- Ge₄SiO₄TeSe₅ (P4̄): DFT (r2SCAN) ε_s 4.4
- B₃P₂As (Pmm2): DFT (PBEsol) (remark: doubtful) ε_s 9.7
- nickel tantalate (NiTa₂O₆) (Pbcn): r²SCAN+U, with HSE06's ε∞ ε_s 38.5 [measured: NiTa2O6 (P42/mnm): static permittivity 25 (ceramic, microwave frequency)]
- CsKPbF₆ (P3m1), -3% biaxial strain parallel to (0001): DFT (r2SCAN) ε_s 10.7